DFT results

a-O-La-Hf (18.2 at.% La and 18.2 at.% Hf, balance O), substitutional hydrogen impurity at the oxygen site, site-to-site average by r2SCAN meta-GGA (remark: the same calculation in HSE06 failed its lab check; a learned potential made the glass) => transition level above valence band (+1/0) 3.66 eV, transition level above valence band (0/-1) 3.67 eV, transition level above valence band (+1/-1) 3.67 eV
BiAuF₆ (Fm-3m, cubic) by SevenNet-l3i5 (machine-learned potential) => elastic constant C11 75.43 GPa, elastic constant C12 76.57 GPa, elastic constant C44 6.25 GPa
AgZn₂GaS₄ (I-42m, tetragonal) by HSE06 hybrid DFT => lattice thermal conductivity along a at 300 K by the Boltzmann equation in HSE06 5.88 W/(m K), lattice thermal conductivity along b at 300 K by the Boltzmann equation in HSE06 5.88 W/(m K), lattice thermal conductivity along c at 300 K by the Boltzmann equation in HSE06 5.31 W/(m K), free path beyond which half of the heat is carried at 300 K by the Boltzmann equation in HSE06 136.5 nm, mean lattice thermal conductivity with one isotope of each element at 300 K by the Boltzmann equation in HSE06 5.76 W/(m K), share of the heat-carrying phonons' scattering that is by four-phonon collisions at 300 K by the Boltzmann equation in HSE06 22.6 %
La₈FeSn₂ (C2/m, monoclinic) by r2SCAN meta-GGA => field gradient Vzz (Fe) 8.17 ×10²¹ V/m², field gradient's asymmetry (Fe) 0.24, field gradient Vzz (Sn) -4.23 ×10²¹ V/m², field gradient's asymmetry (Sn) 0.85
β-germanium disulfide (P2₁/c, monoclinic), sulfur-on-germanium antisite, 4e (0.34, 0.5, 0.7) by HSE06 hybrid DFT (remark: further charges may be stable) => transition level above valence band (+2/+1) 0.04 eV, transition level below conduction band (+2/+1) 3.43 eV, transition level above valence band (+1/0) 1.25 eV, transition level below conduction band (+1/0) 2.21 eV, transition level above valence band (0/-2) 2.48 eV, transition level below conduction band (0/-2) 0.99 eV
HgNb2O6 (C2/m) by r²SCAN shifted to the HSE06 gap => onset of direct absorption at 1 per μm 4.19 eV, calculated onset above band gap 0.58 eV, onset of direct absorption at 10 per μm 5.18 eV, direct absorption at 589 nm 0.00 per μm, efficiency of an ideal solar cell 0.5 μm thick by direct absorption 0.0 %
InHfSbO₆ (P-31c, trigonal) by r²SCAN+SOC => valence spin splitting 0.00 meV, valence spin splitting coefficient α 0.00 eV Å, conduction spin splitting 0.00 meV, conduction spin splitting coefficient α 0.00 eV Å
Sc4RuPt2 (R-3m) by r2SCAN meta-GGA => states at Fermi level with spin-orbit coupling 0.53 per eV per atom, cohesive energy with spin-orbit coupling 5.66 eV/atom
Ca₂MgTeO₆ (C2/m, monoclinic) by r²SCAN+D3(BJ)-ATM => highest zone-centre vibration of the computed cell 773.9 cm⁻¹
Mg₃Ga₂Al₃ (P6₃/mmc, hexagonal) by r2SCAN meta-GGA => states at the Fermi level per eV per atom of its element (Ga 4s) 0.050, states at the Fermi level per eV per atom of its element (Ga 4p) 0.26, states at the Fermi level per eV per atom of its element (Al 3p) 0.19
LaY2In (P4/mmm) by DFT-LDA => density of states within about 0.2 eV of the Fermi level 0.941 states/eV per atom, mean Fermi velocity 2.901 10⁵ m/s
SrCaPd₅Ge₂ (P4/mmm, tetragonal) by r2SCAN meta-GGA => field gradient Vzz (Sr) -0.61 ×10²¹ V/m², field gradient's asymmetry (Sr) 0.00, quadrupole coupling size (Sr) 4.48 MHz, highest NQR line (Sr) 0.746 MHz, field gradient Vzz (Ca) -2.08 ×10²¹ V/m², field gradient's asymmetry (Ca) 0.00
PdSe₆Cl₂ (P2₁/c, monoclinic) by r²SCAN+rVV10 => elastic constant (C44) 13.7 GPa, elastic constant (C55) 12.1 GPa, elastic constant (C66) 1.4 GPa, elastic constant (C15) 0.9 GPa, elastic constant (C25) -4.1 GPa, elastic constant (C35) 4.8 GPa
Zr2Ti2N3 (C2/m) by r2SCAN meta-GGA => quadrupole coupling size (Ti) 21.6 MHz, highest NQR line (Ti) 4.53 MHz
Li₂BeSnTe₄ (I-4, tetragonal) by r2SCAN meta-GGA => static permittivity 9.1
GaAl₃As₂PSb (Pm, monoclinic), (001)-plane biaxial strain: +1% by r2SCAN meta-GGA => lowest optical phonon at the zone centre (negative if imaginary) 60.46 cm⁻¹
AuGaTe₂ (Pna2₁, orthorhombic) by r²SCAN+rVV10 => mean Bader charge (Au) -0.24 e, mean Bader charge (Ga) 0.68 e, mean Bader charge (Te) -0.22 e
Pb on top of GaAs(110) by r²SCAN with HSE06 band edges (remark: this method failed a lab check: a barrier's change between two contacts on one III–V crystal; this method failed a lab check: a barrier's change between two nitrides or other such compounds on Si or Ge) => electron barrier 0.823 eV, hole barrier 0.402 eV [experiment: Pb on GaAs: Schottky barrier for electrons = 0.91 eV (300 K, n-type; average where reported values spread), Schottky barrier for holes = 0.52 eV (single crystal, (100) face, p-type, I-V)]
Sr3Cu2RuO9 (P-3m1) by r²SCAN+U => states at the Fermi level per eV per atom of its element (Sr 4d) 0.057, states at the Fermi level per eV per atom of its element (Cu 3d) 0.11, states at the Fermi level per eV per atom of its element (Ru 4d) 2.11, states at the Fermi level per eV per atom of its element (O 2p) 0.38
C₁₆H₁₄N₂NiO₅ (P-1, triclinic) by r²SCAN+rVV10 => energy above hull 148 meV/atom, cohesive energy 5.20 eV/atom, density 1.77 g/cm³
Fd-3m Y2Ti2O7(100) on I4/mmm Ca2ZnN2(001) by r²SCAN+rVV10 => work of separation 1.63 J/m², shortest distance across 1.83 Å, interface dipole 1.88 eV
LiTlNd₂Mo₄O₁₆ (C2/c, monoclinic), substitutional magnesium impurity at the neodymium site by r²SCAN with HSE06 band edges (remark: further charges may be stable) => unpaired electrons outside 4f shells (charge 0) 1, unpaired electrons outside 4f shells (charge -1) 0.00
ScZrGe4 (Amm2) by r2SCAN meta-GGA => unscreened plasma energy of free electrons 4.24 eV, least unscreened plasma energy over polarisations 2.74 eV, lowest plasmon 17.39 eV, plasmonic quality −ε1/ε2 at 633 nm 0.03, sunlight absorbed by an opaque piece 41 %, daylight through a 10 nm film 21 %
Sr₂PtBiN (P4/mmm, tetragonal) by r²SCAN+rVV10 => absorption of a small sphere in water (400 to 700 nm) 21 μm²/μm³, absorption of a small sphere in water (700 to 1350 nm) 3.0 μm²/μm³